Computed values

Formula & Symmetry & Case & Functional & Remark & Result \\
\hline
orthorhombic Ru$_{4}$Si$_{3}$(010) on a trigonal Mg$_{4}$Nb$_{2}$O$_{9}$(0001) substrate & - & - & r2SCAN+rVV10 with HSE06 band edges & this method failed a lab check: a barrier's change between two metals on one substrate & Schottky barrier Φ$_{n}$ 2.46 eV; Schottky barrier Φ$_{p}$ 2.78 eV \\
AsBa$_{2}$Ca$_{2}$OSb & I4mm, no. 107 & - & r2SCAN+rVV10 & - & volume 28.3 Å³/atom \\
Na(H3PO4)(HSO4) & P21 & (10-1) surface, ending in NaHO over O & r2SCAN+rVV10 & - & shift of the outer Na atoms toward the vacuum, relative to the slab midplane -0.34 angstrom; shift of the outer O atoms toward the vacuum, relative to the slab midplane -0.03 angstrom; shift of the outer H atoms toward the vacuum, relative to the slab midplane -1.12 angstrom \\
ferric titanate (Fe$_{2}$TiO$_{5}$) & Pm, no. 6 & - & r2SCAN+U, by a search for non-collinear orders & - & total magnetic moment allowing for noncollinear order 0.00 μB per formula unit \\